First-principles data

With DFT (PBEsol), we obtain for Mg2Ni5In3 (R-3m) a conventional cell volume (hexagonal axes, Z = 3) of 429.9 Å³ and a volume per atom of 14.33 Å³.
With DFT (r2SCAN), we obtain for Tl2SnS3 (Pnma) a cell volume (Z = 4) of 652.3 Å³ and a volume per atom of 27.18 Å³.
Calculations on Ca2PdIn3 (Pmm2) with DFT (r2SCAN) yield a unit cell volume of 151.1 Å³, a number of atoms in the cell of 6 and a volume per atom of 25.19 Å³.
With DFT (r2SCAN), we obtain for Sc2HfSe4 (Cmmm) a cell volume V (14 atoms) of 314.9 Å³ and a volume per atom of 22.49 Å³.
With PET-OMAD-S (machine-learned potential), we obtain for Ti2W3 (R-3m) a volume of the conventional unit cell (hexagonal axes) of 234.1 Å³ and a number of atoms in the cell of 15.
Calculations on La6Mg23N (Fm-3m) with DFT (r2SCAN) yield a cell volume V of 3042 Å³ and a number of formula units Z of 4.
Calculations on MnZn3 (Pm-3m) with DFT (PBEsol) (remark: not the ground state) yield a cell volume (Z = 1) of 52.15 Å³ and a volume per atom of 13.04 Å³.
With HISS+SOC, we obtain for CaRhSiN (P4/nmm) a cell volume V of 123.7 Å³, a number of formula units Z of 2 and a volume per atom of 15.47 Å³.